Computed values

crystal & symmetry & case & method & remark & result & expt. \\
\hline
Y4AgSe3 & Cmmm & - & r²SCAN & - & formation enthalpy -1.57 eV per atom & - \\
ThPtSn & F-43m & holes & HSE06 + SOC & - & absolute Seebeck coefficient S(T = 600 K) at doping level N = 1e+18 cm⁻³ 658 μV K⁻¹; absolute Seebeck coefficient S(T = 600 K) at doping level N = 1e+19 cm⁻³ 461 μV K⁻¹; absolute Seebeck coefficient S(T = 600 K) at doping level N = 1e+20 cm⁻³ 271 μV K⁻¹; absolute Seebeck coefficient S(T = 600 K) at doping level N = 1e+21 cm⁻³ 107 μV K⁻¹ & - \\
La18.18Si18.18O63.64 glass & - & phosphorus replacing lanthanum, mean across sites & HSE & this method missed its lab check; a learned potential made the glass & +1 → 0 charge transition level above the valence band top, atoms fixed in the relaxed structure of charge state +1 4.45 eV; vertical defect level below Ec, charge state +1 to 0 1.38 eV; 0 → +1 charge transition level above the valence band top, atoms fixed in the relaxed structure of charge state 0 0.28 eV; vertical defect level below Ec, charge state 0 to +1 5.57 eV; -1 → 0 charge transition level above the valence band top, atoms fixed in the relaxed structure of charge state -1 2.04 eV; vertical defect level below Ec, charge state -1 to 0 3.79 eV & - \\
AlAs(100) on a ZnSe(100) substrate, coincidence cell 2 & - & - & r2SCAN+rVV10 with dielectric-dependent hybrid r2SCAN band edges & - & VBO (film relative to the substrate) 0.24 eV & the interface of AlAs with ZnSe: valence band offset 0.2 eV (in size, (001) face, Se-rich interface) \\
Mn3CoP4 & Pm & - & r2SCAN+DMFT at 600 K with a fixed double counting, paramagnetic & - & gap in the paramagnetic DMFT spectral function 0.0 eV; largest single-axis instantaneous local moment from dynamical mean-field theory 2.15 μB; DMFT local moment m_loc on long timescales 1.17 μB & - \\
Ba3Sc2O6 & I4/mmm & electrons & r2SCAN + SOC & - & (PF/τ)_max (300 K) 5.6 ×10¹⁰ W/(m K² s); (PF/τ)_max (600 K) 11 ×10¹⁰ W/(m K² s); (PF/τ)_max (900 K) 16 ×10¹⁰ W/(m K² s) & - \\
tetragonal spinel ZnMn2O4 & - & - & r2SCAN+U & - & ΔE to next VB (same spin) 0.12 eV & - \\
ZnO & - & complex formed by magnesium replacing zinc and the hydrogen interstitial & r²SCAN & - & pairing energy (Mg_Zn⁰ + H_i¹⁺ → (Mg_Zn–H_i)¹⁺, energy released on pairing) 0.01 eV & - \\
ScAu8Al2 & C2/m & - & r²SCAN & - & color coordinate L* 85; a* (CIELAB colour) -1; b* value 4; CIE 1976 a,b chroma 4 & - \\
CsFe2PdBr8 & P1 & - & r2SCAN+U+rVV10 shifted to the HSE06 gap & - & static refractive index n(0) 2.16; ion-clamped dielectric constant 4.65; RI at 589 nm 2.21; long-wavelength Δn 0.069; birefringence Δn at 589 nm 0.104; lowest photon energy with direct absorption coefficient α_dir ≥ 1 μm⁻¹ 1.46 eV & - \\
CaPdIn4 & Cmcm & (112) facet, top layer In, then Pd & r²SCAN & - & surface energy σ 0.72 J/m^2 & - \\
Th3P2N2 & R-3m & - & r²SCAN & - & basal-plane hole effective mass 0.98 mₑ; effective mass of holes in the c direction 2.1 mₑ & - \\
wurtzite InSb & P63mc & Zn on In's site & HSE & - & (1-/0) level relative to the valence band maximum 0.03 eV; (1-/0) level's depth below the conduction band minimum 0.34 eV & InSb (F-43m): defect level above the valence band 0.0099 eV (for Zn, acceptor); InSb (phase not stated): defect level above the valence band 9.1 meV (for Zn, 1.5 K, acceptor, infrared absorption) \\
Rh3O4F & Cm & - & r²SCAN & - & D_calc 6.78 g cm⁻³; signed distance to the hull of all other phases (positive above) 189 meV per atom; atomisation energy per atom 4.43 eV per atom & - \\
PbMn3(PO4)3 & Imma & - & r2SCAN+U & - & electron effective mass m* 1.30 mₑ & - \\
Sr2Ag5Zn5 & Pmmm & - & r²SCAN & - & 400–700 nm absorption cross section per volume of a sphere in water in the small-particle limit 28 μm²/μm³; 700–1350 nm absorption cross section per volume of a sphere in water in the small-particle limit 3.0 μm²/μm³ & - \\
Al2VBr8 & C2/c & - & r2SCAN+U+rVV10 shifted to the HSE06 gap & - & lowest photon energy with direct absorption coefficient α_dir ≥ 1 μm⁻¹ 5.23 eV; theoretical absorption edge offset above Eg 0.93 eV; lowest photon energy with direct absorption coefficient α_dir ≥ 10 μm⁻¹ 5.61 eV; α at 589 nm (direct transitions only) 0.00 per μm; theoretical maximum power conversion efficiency of a 0.5 μm thick solar cell from direct absorption 0.0 % & - \\
La3ZrO & Pm-3m & - & r2SCAN+rVV10 & - & D_calc 6.68 g cm⁻³; signed distance to the hull of all other phases (positive above) 86 meV per atom; atomisation energy per atom 5.45 eV per atom; N(EF) 0.95 per eV per atom & - \\
Sc2Nb3Ge4 & P21/c & - & r²SCAN & - & worst-axis ρ0λ 31.7 ×10⁻¹⁶ Ω m² & - \\
TiSn2O4 & P4_2/mbc & fluorine replacing oxygen, Wyckoff site 8h, x = 0.1, y = 0.62, z = 0 & r2SCAN with HSE06 band edges & - & ZPL for capture of a valence-band hole (initial charge state 0) 1.40 eV; relaxation energy E_rel (hole capture, initial charge 0) 0.55 eV; mean phonon energy of the q → q + 1 hole-capture transition with q = 0 67 meV; lower-bound Huang-Rhys factor for capture of a hole by the defect with charge 0 8.1; classical nonradiative hole-trapping barrier (defect charge 0 before capture) 0.33 eV; emission maximum assuming radiative hole capture by a center of charge 0 0.85 eV & - \\
SrTeO4 & Pbcn & F on O's site, site 8d at 0.21 0.33 0.13 & HSE & - & (1-/1+) level relative to the valence band maximum 2.90 eV; (1-/1+) level's depth below the conduction band minimum 1.42 eV & - \\
Au4InSn12 & Im-3 & - & r²SCAN & - & Fermi-level DOS including spin-orbit effects 0.43 per eV per atom & - \\
SrLa2Ag2Al7 & C2/m & neutral hydrogen interstitial, 36-atom host supercell, chemical potentials taken from the elemental phases & HSE & doubtful: it includes the strain energy of another functional's geometry & ΔEf 0.07 eV & - \\
Ba3Fe3NbSi2O14 & P321 & - & r2SCAN+U and HSE06 & - & wavenumber of the highest-lying longitudinal polar phonon 1014 cm-1 & - \\